Calculated properties

We ran r2SCAN on Al3GaLa2 (Fmmm) and found that its position of the reflectivity dip is 580 nm and its reflectance at the local minimum of the reflection spectrum is 46 %. We ran r2SCAN on Ca3AuGa3Ge2 (P-62m) and found that its position of the reflectivity dip is 690 nm and its reflectance at the local minimum of the reflection spectrum is 56 %. We ran r2SCAN on MoSc6Sb2 (P-62m) and found that its position of the reflectivity dip is 450 nm and its reflectance at the local minimum of the reflection spectrum is 43 %. When Fe2HfSb (Fm-3m) is calculated with r2SCAN, the position of the reflectivity dip is 500 nm and the reflectance at the local minimum of the reflection spectrum is 41 %.